First-principles data

SevenNet-l3i5 (machine-learned potential) predicts that SrScSi4 (I-4m2) has a unit cell volume (Z = 2) of 244.8 Å³.

DFT (r2SCAN) gives La2Pt3Ge5 (Ibam, orthorhombic) a conventional cell volume (Z = 4) of 784.4 Å³.

DFT (r2SCAN) predicts that LiSi2N3 (Cc, monoclinic) has a cell volume V of 228.0 Å³ and a number of atoms in the cell of 24.

DFT (r2SCAN) predicts that ordered In0.2Ga0.4Al0.4As (Imm2, orthorhombic) has a unit cell volume (20 atoms) of 476.6 Å³.

HSEsol gives Ag8In7TcTe8Se8 (C2, monoclinic) a cell volume of 1880 Å³, a number of atoms in the cell of 64 and a volume per atom of 29.37 Å³.

BEEF-vdW gives NiAgCu3Al2 (Cm, monoclinic) (remark: doubtful: it relaxed to a cell whose proportions differ from the given one's by over 8%) a unit cell volume of 189.8 Å³, a number of atoms in the cell of 14 and a volume per atom of 13.56 Å³.

DFT (LDA) predicts that MgZn2O3 (I4/mmm, tetragonal) has a unit cell volume (Z = 2) of 111.7 Å³.

DFT (r2SCAN) gives Ta4Cu3 (P6/mmm, hexagonal) a unit-cell volume (7 atoms) of 106.0 Å³.

PET-OMat-S (machine-learned potential) predicts that TaCoRh (C2/m, monoclinic) has a cell volume (12 atoms) of 168.8 Å³.

hybrid DFT (HSE06) predicts that Mg2InGa (P4/mmm) has a unit cell volume of 83.76 Å³ and a number of atoms in the cell of 4.

DFT (r2SCAN) predicts that Ti3GaO (Cmcm, orthorhombic) has a conventional cell volume of 268.4 Å³, a number of formula units Z of 4 and a volume per atom of 13.42 Å³.

DFT (r2SCAN) predicts that WCr (P4/nmm) has a unit cell volume of 55.08 Å³ and a number of formula units Z of 2.

DFT (r2SCAN) predicts that CuZnP (Pnma, orthorhombic) has a cell volume (Z = 4) of 170.3 Å³ and a volume per atom of 14.19 Å³.

DFT (LDA) gives In2SSe2 (Imm2, orthorhombic) a unit cell volume (10 atoms) of 263.4 Å³.

SevenNet-0 (machine-learned potential) gives Ba2H2O2ClBr (P3m1, trigonal) a conventional cell volume of 191.0 Å³ and a number of atoms in the cell of 8.

MACE-MPA-0 (machine-learned potential) gives VAuAl (Cmcm, orthorhombic) a unit-cell volume of 182.1 Å³ and a number of atoms in the cell of 12.